Within r2SCAN with HSE06 band edges, the point defect H_i in ordered Ga0.25Al1.75O3 (space group #148) (under the most favorable growth conditions for the defect) (remark: further charges may be stable) is found to have a formation energy at the VBM for charge state +1 of -1.66 eV, a formation energy at the VBM for charge state 0 of 4.24 eV and a formation energy at the VBM for charge state -1 of 8.58 eV. C on O's site in bixbyite In2O3 (space group Ia-3) (in the growth that favours it most) was studied in r2SCAN with HSE06 band edges, where its formation energy at the VBM for charge state +4 equals -4.34 eV.